Q: What does r²SCAN with HSE06 band edges give for Zr incorporated on the Dy sublattice (ZrDy) in B-type Dy$_2$O$_3$ (on the 4i (0.47, 0, 0.19) site) (remark: further charges may be stable)?
A: The unpaired electrons outside 4f shells (charge +1) is 0.00 and the unpaired electrons outside 4f shells (charge 0) is 1.

Q: What does r²SCAN with HSE06 band edges give for Tm incorporated on the Mg sublattice (TmMg) in CaTi2O4-type MgAl$_2$O$_4$ (remark: further charges may be stable)?
A: The unpaired electrons outside 4f shells (charge +1) is 0.00 and the unpaired electrons outside 4f shells (charge 0) is 1.

Task: estimate the r²SCAN with HSE06 band edges result for Pr incorporated on the Sr sublattice (PrSr) in monoclinic SrAl$_2$O$_4$ (Wyck. 2a, frac. coords. 0.2 0 0.03) (remark: further charges may be stable).
Answer: unpaired electrons outside 4f shells (charge +1) 0.00 and unpaired electrons outside 4f shells (charge 0) 1